DFT results

formula; space group; case; method; result
LiPdBi; I4mm, No. 107; -; r2SCAN, harmonic; "upper bound over lower bound of the lowest forbidden phonon frequency range (DFT-r2SCAN, 1 if there is none) 2.22; zero-point energy (ZPE) calculated with r2SCAN 27.2 meV atom⁻¹; harmonic vibrational entropy at 298 K from r2SCAN 125.7 J/(mol K)"
SrIr2P2; P3221, No. 154; -; r2SCAN, harmonic; "upper bound over lower bound of the lowest forbidden phonon frequency range (DFT-r2SCAN, 1 if there is none) 1.56; zero-point energy (ZPE) calculated with r2SCAN 41.4 meV atom⁻¹; harmonic vibrational entropy at 298 K from r2SCAN 147.0 J/(mol K)"
Sc3GaO; Pm-3m, No. 221; -; r2SCAN, harmonic; "upper bound over lower bound of the lowest forbidden phonon frequency range (DFT-r2SCAN, 1 if there is none) 1.25; zero-point energy (ZPE) calculated with r2SCAN 44.7 meV atom⁻¹; harmonic vibrational entropy at 298 K from r2SCAN 132.0 J/(mol K)"
full-Heusler Ba2AuSb; -; -; r2SCAN+rVV10, harmonic; "upper bound over lower bound of the lowest forbidden phonon frequency range (DFT-r2SCAN, 1 if there is none) 1; zero-point energy (ZPE) calculated with r2SCAN 12.7 meV atom⁻¹; harmonic vibrational entropy at 298 K from r2SCAN 221.2 J/(mol K)"
Sc3AlC4; Immm; -; r2SCAN, harmonic; "upper bound over lower bound of the lowest forbidden phonon frequency range (DFT-r2SCAN, 1 if there is none) 1.02; zero-point energy (ZPE) calculated with r2SCAN 78.0 meV atom⁻¹; harmonic vibrational entropy at 298 K from r2SCAN 116.0 J/(mol K)"
Gd4Ga2O9; P21/c; -; harmonic phonons (r2SCAN, with PBEsol's Born charges); "upper bound over lower bound of the lowest forbidden phonon frequency range (DFT-r2SCAN, 1 if there is none) 1.03; zero-point energy (ZPE) calculated with r2SCAN 59.1 meV atom⁻¹; harmonic vibrational entropy at 298 K from r2SCAN 340 J/(mol K); C_v (r2SCAN, harmonic, T = 298 K) 300 J/(mol K)"
lutetium tungstate (Lu2W3O12); R-3c, No. 167; -; r2SCAN, harmonic; "upper bound over lower bound of the lowest forbidden phonon frequency range (DFT-r2SCAN, 1 if there is none) 1.13; zero-point energy (ZPE) calculated with r2SCAN 67.7 meV atom⁻¹; harmonic vibrational entropy at 298 K from r2SCAN 442 J/(mol K)"
Ti8OsCu2Te; C2/m, No. 12; element: Cu; r2SCAN+rVV10, harmonic; "upper bound over lower bound of the lowest forbidden phonon frequency range (DFT-r2SCAN, 1 if there is none) 1.03; zero-point energy (ZPE) calculated with r2SCAN 35.6 meV atom⁻¹; harmonic vibrational entropy at 298 K from r2SCAN 366 J/(mol K); average vibrational frequency of Cu (r2SCAN) 120 1/cm; mean force constant of Cu (r2SCAN) 63 N/m; square root of the one-axis MSD of copper atoms at 0 K calculated with the r²SCAN functional 0.0502 angstrom"